Calculated properties

(100)-oriented BaLaMgO6Ru surface (I-4), terminated by a half-occupied layer of O, with a half-occupied layer of O and BaLaMgRuO2 beneath, from the bulk band edges | HSE06 hybrid DFT | surface ionization energy 6.56 eV
(010)-oriented GaMg2N4Sb surface (Pmn21) | r2SCAN meta-GGA | surface ionization energy 4.93 eV
scheelite-type LuVO4 (I41/a), (101) surface, 9.0 Å film | HISS | surface ionization energy 7.76 eV
(100)-oriented aluminum antimonide surface (P42/mnm), d_slab = 7.5 Å | HSE06 hybrid DFT | surface ionization energy 4.94 eV [measured: AlSb (F-43m): surface ionisation energy = 5.2 eV]
SrSnSi3O9 (P-6c2), (0001) surface, ending in half a plane of SrSn over 3 O, from the bulk band edges | r2SCAN meta-GGA | surface ionization energy 6.65 eV
(010)-oriented olivine-type Ca2S4Sn surface, terminated by a half-occupied layer of Ca, with S beneath, from the bulk band edges | HSE06 hybrid DFT | surface ionization energy 6.42 eV
AlSiTe (R-3m), sheet, 1 layer | EV93 | surface ionization energy 4.61 eV
(001)-oriented barium uranate surface (Pbcm), O-terminated, with UO beneath, from the bulk band edges | HSE06 hybrid DFT | surface ionization energy 6.41 eV
(10-1)-oriented BaO8V3 surface (P21/m), O-terminated, with V, O, 2 O and VO2 beneath, from the bulk band edges | r2SCAN+U | surface ionization energy 6.99 eV
alpha'-Sr2SiO4 (Pnma), (001) surface | r2SCAN+rVV10 | surface ionization energy 4.49 eV
AgCrTe2 (R-3m), (11-20) surface, 7.9 Å film | r2SCAN meta-GGA | surface ionization energy 5.15 eV
(010)-oriented Al4As3InP2 surface (Cm), d_slab = 4.0 Å | DFT (PBEsol) | surface ionization energy 5.69 eV